Simulation summary

orthorhombic BeCN2 in Cmc21, No. 36 / HSE06 / unit cell volume 120.2 Å³ / number of atoms in the cell 16 / volume per atom 7.510 Å³
B1 MgSe / SevenNet-l3i5 (machine-learned potential) / unit cell volume 167.1 Å³ / number of atoms in the cell 8
Ba3ZrHf2O9 in P-3m1 / PBEsol / unit cell volume 217.0 Å³ / number of formula units Z 1
rhombohedral CdMgSe2 in R3m, No. 160 / PBEsol+D3 / unit cell volume (hexagonal axes) 323.3 Å³ / number of formula units Z 3 / volume per atom 26.94 Å³